Calculated properties

Calculations on trigonal Rb$_3$BiPa$_2$O$_9$ (P-3m1) with r²SCAN yield a ⟨q$_{Bader}$⟩(Rb) of 0.84 e, a ⟨q$_{Bader}$⟩(Bi) of 2.58 e, a ⟨q$_{Bader}$⟩(Pa) of 2.96 e and a ⟨q$_{Bader}$⟩(O) of -1.23 e. Calculations on Rb3AuPo (P63/m) with r2SCAN+rVV10 yield a ⟨q$_{Bader}$⟩(Rb) of 0.73 e, a ⟨q$_{Bader}$⟩(Au) of -0.70 e and a ⟨q$_{Bader}$⟩(Po) of -1.48 e. Calculations on hexagonal Hf$_3$CoIrCuAl$_3$ (P-6) with r²SCAN yield a ⟨q$_{Bader}$⟩(Hf) of 1.54 e, a ⟨q$_{Bader}$⟩(Co) of -1.94 e, a ⟨q$_{Bader}$⟩(Ir) of -3.12 e, a ⟨q$_{Bader}$⟩(Cu) of -2.68 e and a ⟨q$_{Bader}$⟩(Al) of 1.04 e. With r²SCAN, we obtain for La3Zn3Si2 (Cmcm) a ⟨q$_{Bader}$⟩(La) of 1.40 e, a ⟨q$_{Bader}$⟩(Zn) of -0.60 e and a ⟨q$_{Bader}$⟩(Si) of -1.20 e. With r²SCAN, we obtain for tetragonal Mg$_5$ZrAu$_4$ (P4/mmm) a ⟨q$_{Bader}$⟩(Mg) of 1.53 e, a ⟨q$_{Bader}$⟩(Zr) of -0.81 e and a ⟨q$_{Bader}$⟩(Au) of -1.71 e. With r²SCAN, we obtain for tetragonal Sc$_3$AuAl$_2$ (P4/mmm) a ⟨q$_{Bader}$⟩(Sc) of 1.43 e, a ⟨q$_{Bader}$⟩(Au) of -1.85 e and a ⟨q$_{Bader}$⟩(Al) of -1.22 e. With r2SCAN+U+rVV10, we obtain for rhombohedral Rb$_3$MnIn$_3$Br$_8$ (R-3m) a ⟨q$_{Bader}$⟩(Rb) of 0.84 e, a ⟨q$_{Bader}$⟩(Mn) of 1.37 e, a ⟨q$_{Bader}$⟩(In) of 0.73 e and a ⟨q$_{Bader}$⟩(Br) of -0.76 e. With r2SCAN+rVV10, we obtain for Sr2InO3Br (P4/nmm) a ⟨q$_{Bader}$⟩(Sr) of 1.59 e, a ⟨q$_{Bader}$⟩(In) of 1.87 e, a ⟨q$_{Bader}$⟩(O) of -1.42 e and a ⟨q$_{Bader}$⟩(Br) of -0.79 e. With r²SCAN, we obtain for monoclinic ZrMo$_2$Mn$_9$ (Cm) a ⟨q$_{Bader}$⟩(Zr) of 1.46 e, a ⟨q$_{Bader}$⟩(Mo) of 0.14 e and a ⟨q$_{Bader}$⟩(Mn) of -0.19 e. Calculations on MnFeAs (P-62m) with r²SCAN yield a ⟨q$_{Bader}$⟩(Mn) of 0.82 e, a ⟨q$_{Bader}$⟩(Fe) of 0.27 e and a ⟨q$_{Bader}$⟩(As) of -1.09 e. With r²SCAN, we obtain for tetragonal BaIn$_4$Ga$_3$ (P4/mmm) a ⟨q$_{Bader}$⟩(Ba) of 1.23 e, a ⟨q$_{Bader}$⟩(In) of -0.01 e and a ⟨q$_{Bader}$⟩(Ga) of -0.40 e. With r2SCAN+rVV10, we obtain for triclinic C$_{13}$H$_4$F$_5$N (P-1) a ⟨q$_{Bader}$⟩(C) of 0.32 e, a ⟨q$_{Bader}$⟩(H) of 0.11 e, a ⟨q$_{Bader}$⟩(N) of -1.26 e and a ⟨q$_{Bader}$⟩(F) of -0.67 e. With r²SCAN, we obtain for tetragonal Hf$_3$VRu$_2$ (P4/mmm) a ⟨q$_{Bader}$⟩(Hf) of 1.31 e, a ⟨q$_{Bader}$⟩(V) of -0.47 e and a ⟨q$_{Bader}$⟩(Ru) of -1.73 e. With r²SCAN, we obtain for monoclinic Sr$_8$CoMn$_2$N$_8$ (C2/m) a ⟨q$_{Bader}$⟩(Sr) of 1.43 e, a ⟨q$_{Bader}$⟩(Co) of -0.02 e, a ⟨q$_{Bader}$⟩(Mn) of 0.87 e and a ⟨q$_{Bader}$⟩(N) of -1.65 e. With r2SCAN+rVV10, we obtain for monoclinic C$_2$H$_{12}$F$_5$N$_6$Sb (C2/m) a ⟨q$_{Bader}$⟩(Sb) of 2.19 e, a ⟨q$_{Bader}$⟩(C) of 1.85 e, a ⟨q$_{Bader}$⟩(N) of -1.33 e, a ⟨q$_{Bader}$⟩(H) of 0.50 e and a ⟨q$_{Bader}$⟩(F) of -0.79 e. Calculations on monoclinic In$_2$Sn$_2$S$_3$ (C2/c) with r2SCAN+rVV10 yield a ⟨q$_{Bader}$⟩(In) of 0.63 e, a ⟨q$_{Bader}$⟩(Sn) of 0.94 e and a ⟨q$_{Bader}$⟩(S) of -1.05 e.